Calculated properties

Within r2SCANh, Sr2InTaO6 [R-3] is found to have a unit-cell volume (hexagonal axes, Z = 3) of 400.8 Å³. TlCdVO4 [Cmcm] was studied in PBE+U, where its unit-cell volume equals 449.1 Å³ and its number of atoms in the cell equals 28. Within LDA, GaSb is found to have a unit-cell volume (Z = 4) of 222.3 Å³. Sn3GeO8 [Pmmm] was studied in rigid-ion Morse (force field), where its unit-cell volume equals 135.8 Å³, its number of formula units Z equals 1 and its volume per atom equals 11.32 Å³. ScHfSi2 [Amm2] was studied in r²SCAN, where its unit-cell volume (8 atoms) equals 139.0 Å³. spinel CdAl2O4 [Fd-3m] was studied in MACE-MPA-0 (machine-learned potential), where its unit-cell volume (56 atoms) equals 604.4 Å³. V11Mo [Immm] was studied in SevenNet-l3i5 (machine-learned potential), where its unit-cell volume (24 atoms) equals 327.4 Å³. LiLu2AuO2Te2 [P-4m2] was studied in r²SCAN, where its unit-cell volume equals 152.8 Å³ and its number of formula units Z equals 1. Within r2SCAN+rVV10, YBi22MoAs8Se24 [P1] is found to have a unit-cell volume of 1634 Å³ and a number of formula units Z of 1. LiNiGa2 [Fm-3m] was studied in r²SCAN, where its unit-cell volume (Z = 4) equals 200.0 Å³. Within r2SCAN+rVV10, Ca4ZrN4 [P-1] is found to have a unit-cell volume (18 atoms) of 302.6 Å³. Fe3IrPt3Ni5 [Pmmm] was studied in MACE-MPA-0 (machine-learned potential), where its unit-cell volume (12 atoms) equals 155.0 Å³ and its volume per atom equals 12.92 Å³. Within PBEsol, IrGaO4 [I4_1md] is found to have a unit-cell volume (Z = 4) of 246.5 Å³. Within r²SCAN, chalcopyrite CaGeN2 is found to have a unit-cell volume (16 atoms) of 210.1 Å³. Ti2Au2AlIn [P-4m2] was studied in r2SCAN+rVV10, where its unit-cell volume equals 117.1 Å³ and its number of formula units Z equals 1. Within SCAN+rVV10, PbGe2Si5 [Pmm2] is found to have a unit-cell volume (8 atoms) of 179.3 Å³ and a volume per atom of 22.42 Å³. Within r²SCAN, Li2MgHf2N4 [Pm] is found to have a unit-cell volume of 99.18 Å³ and a number of atoms in the cell of 9. Within r²SCAN, AuInSnTe4 [I-4] is found to have a unit-cell volume (14 atoms) of 484.5 Å³. Within r²SCAN, YHf2N3 [P-3m1] is found to have a unit-cell volume (6 atoms) of 74.52 Å³. KTaO2 [P6_3/mmc] was studied in r2SCAN0, where its unit-cell volume equals 98.98 Å³, its number of formula units Z equals 2 and its volume per atom equals 12.37 Å³. Within r2SCAN+rVV10, CuNiFeKrS4 [P2_1/c] is found to have a unit-cell volume of 1361 Å³ and a number of atoms in the cell of 64. ordered Cs0.5RbK0.5S [P-4m2] was studied in PBEsol+D3(BJ), where its unit-cell volume equals 214.6 Å³ and its number of atoms in the cell equals 6. Within MACE-MPA-0+D3(BJ) (machine-learned potential), alpha-cristobalite SiO2 is found to have a unit-cell volume of 168.2 Å³ and a number of atoms in the cell of 12. RbSnH [Ama2] was studied in r²SCAN, where its unit-cell volume equals 369.4 Å³, its number of atoms in the cell equals 12 and its volume per atom equals 30.79 Å³.